Simulation summary

La15Ge9O (P63mc); r2SCAN (remark: the magnetic order is undecided); total spin moment: 2.71 μB per formula unit
MnGa2N3 (Imm2); r2SCAN; net magnetic moment per formula unit: 4.00 μB
CuFeO₂ (C2/m, monoclinic); r²SCAN+rVV10; total magnetic moment: 0.00 μB/formula unit
Ag₈AuV₇F₄₈ (C2/m, monoclinic); r2SCAN; magnetic moment: 0.00 μB/formula unit
MnCo₂GaC (P4/mmm, tetragonal); PBE (remark: other calculations of this phase find no net moment); net magnetic moment per formula unit: 2.56 μB
spinel ZnCr₂Se₄; rev-vdW-DF2; magnetic moment per formula unit: 6.00 μB
Al₃TiN₄ (P-43m, cubic); r2SCAN; total spin moment: 0.82 μB/formula unit
RbPSeS₂ (Immm, orthorhombic); r²SCAN+rVV10; magnetic moment per formula unit: 0.00 μB
Mg₂Ni₉O₁₃ (C2/m, monoclinic); r²SCAN+U; total spin moment: 10.00 μB/formula unit
Ti2Cu3 (I4/mmm); vdW-DF-cx (remark: doubtful: the smearing may have much effect on the result); net magnetic moment per formula unit: 0.00 μB
Ba₃SrTe₄ (Pm-3m, cubic); HSE06+D3; net moment: 0.00 μB per formula unit
CsLiIrCl6 (P312); MVS (remark: another spin order may be lower); magnetic moment: 1.00 μB per formula unit
Pb₁₅CrS₄₈ (Cm, monoclinic); r²SCAN+rVV10 (remark: the magnetic order is undecided); net magnetic moment: 4.00 μB/formula unit
SrCaN₄ (C2, monoclinic); r2SCAN; net moment per formula unit: 0.00 μB
Mn₄Pt₅ (I4/mmm, tetragonal); HSE03 (remark: not the ground state); net moment: 18.37 μB per formula unit
IrCo₃Ru (R3m, rhombohedral); r2SCAN (remark: another spin order may be lower); magnetic moment: 7.40 μB per formula unit
UCuBi₂ (P4/nmm, tetragonal); PBEsol+SOC (remark: not the ground state); net magnetic moment: 1.96 μB per formula unit
NiScGa₂S₅ (R3m, rhombohedral); r²SCAN+rVV10; net moment: 1.09 μB/formula unit
ZnMnIn2Br6 (P1); r²SCAN+U+rVV10; net moment: 0.00 μB per formula unit
GdPd₂Si₂ (Fmmm, orthorhombic); HSE06 (remark: another spin order may be lower); magnetic moment per formula unit: 7.14 μB
V₅MnFe₄ (P4/mmm, tetragonal); AM05 (remark: another spin order may be lower); magnetic moment per formula unit: 3.31 μB
Ti₆IrBi₂ (P-62m, hexagonal); r2SCAN; total spin moment: 0.00 μB per formula unit
SmMgCu (P-62m); r2SCAN (remark: 4f moments left out); net magnetic moment: 0.00 μB/formula unit
InNiO3 (R3c); r²SCAN+rVV10; total spin moment: 1.0 μB per formula unit